According to r2SCAN + SOC, holes in PdF4 (Fdd2) (remark: The undoped crystal's own electrons and holes change the coefficient by 10 μV/K or more up to 10¹⁹ per cm³ at 900 K, and the second set's often at heavier doping and lower temperature too. Those values hang on the gap, and on giving electrons and holes the same relaxation time. r2SCAN usually makes a gap too narrow. HSE06 gives these bands a gap of 2.97 eV; The holes are so heavy that they may hop rather than move in bands, which the calculation assumes) has a highest power factor over relaxation time (300 K) of 11 ×10¹⁰ W/(m K² s), a highest power factor over relaxation time (600 K) of 14 ×10¹⁰ W/(m K² s) and a highest power factor over relaxation time (900 K) of 15 ×10¹⁰ W/(m K² s).